According to r2SCAN+U+rVV10, MoO(OH) [P2<sub>1</sub>/m, no. 11] has an electron affinity of the monolayer of 1.15 eV, a monolayer thickness between outermost atomic centers of 4.01 angstrom, a lattice strain on going from bulk to free-standing monolayer of 0.2 %, a bulk interlayer spacing of 4.54 angstrom and a nearest atom-pair distance across the interlayer gap of 1.45 angstrom.
At the r2SCAN+rVV10 level, NpH<sub>3</sub>CPO<sub>5</sub> [P-1, no. 2] shows an electron affinity of the monolayer of 5.67 eV, a monolayer thickness between outermost atomic centers of 5.56 angstrom, a bulk interlayer spacing of 6.08 angstrom and a nearest atom-pair distance across the interlayer gap of 2.12 angstrom.
At the r2SCAN+rVV10 level, Sr<sub>2</sub>SI<sub>2</sub> [R-3m, no. 166] shows an electron affinity of the monolayer of 3.64 eV, a monolayer thickness between outermost atomic centers of 7.26 angstrom, a lattice strain on going from bulk to free-standing monolayer of 0.0 %, a bulk interlayer spacing of 10.67 angstrom and a nearest atom-pair distance across the interlayer gap of 4.27 angstrom.
At the r2SCAN+rVV10 level, BiBr<sub>3</sub> [C2/m, no. 12] shows an electron affinity of the monolayer of 4.08 eV, a monolayer thickness between outermost atomic centers of 3.33 angstrom, a bulk interlayer spacing of 6.41 angstrom and a nearest atom-pair distance across the interlayer gap of 3.89 angstrom.
According to r2SCAN+rVV10, Na<sub>2</sub>CaP<sub>2</sub>S<sub>6</sub>·8H<sub>2</sub>O [C2/c, no. 15] has an electron affinity of the monolayer of 1.94 eV, a monolayer thickness between outermost atomic centers of 4.42 angstrom, a bulk interlayer spacing of 6.03 angstrom and a nearest atom-pair distance across the interlayer gap of 2.22 angstrom.
At the r2SCAN+rVV10 level, NbO<sub>2</sub>I [Pnma, no. 62] shows an electron affinity of the monolayer of 4.78 eV, a monolayer thickness between outermost atomic centers of 7.33 angstrom, a lattice strain on going from bulk to free-standing monolayer of 0.0 %, a bulk interlayer spacing of 10.48 angstrom and a nearest atom-pair distance across the interlayer gap of 4.16 angstrom.